Simulation summary

Task: estimate the HSEsol result for tetragonal Cu<sub>2</sub>ZnGeSe<sub>4</sub> (copper zinc germanium selenide) (P-42m).
Answer: volume of the conventional unit cell 170.3 Å³ and number of atoms in the cell 8

Q: What does DFT-r2SCAN give for orthorhombic Ga<sub>3</sub>Al<sub>2</sub>P<sub>5</sub> (Cmc2<sub>1</sub>)?
A: The volume of the conventional unit cell is 815.2 Å³ and the number of formula units Z is 4.

Q: What does SevenNet-l3i5 (machine-learned potential) give for trigonal CaSnSeO<sub>6</sub> (P312)?
A: The volume of the conventional unit cell is 119.1 Å³ and the number of formula units Z is 1.

Q: What does HISS give for wurtzite zinc sulfide?
A: The volume of the conventional unit cell is 78.41 Å³, the number of atoms in the cell is 4 and the volume per atom is 19.60 Å³.

Q: What does DFT-r2SCAN give for tetragonal Ni<sub>2</sub>Pd<sub>2</sub>Pt (I4/mmm)?
A: The volume of the conventional unit cell is 134.3 Å³, the number of formula units Z is 2 and the volume per atom is 13.43 Å³.

Q: What does r2SCAN+rVV10 give for orthorhombic TcClF<sub>3</sub> (Imm2)?
A: The volume of the conventional unit cell is 306.2 Å³ and the number of atoms in the cell is 20.

Q: What does r2SCAN+rVV10 give for Zr3Ge2 (P4/mbm)?
A: The volume of the conventional unit cell is 193.3 Å³ and the number of formula units Z is 2.

Task: estimate the DFT-r2SCAN result for cubic Ca<sub>3</sub>NF<sub>3</sub> (Pm-3m).
Answer: volume of the conventional unit cell (Z = 1) 110.0 Å³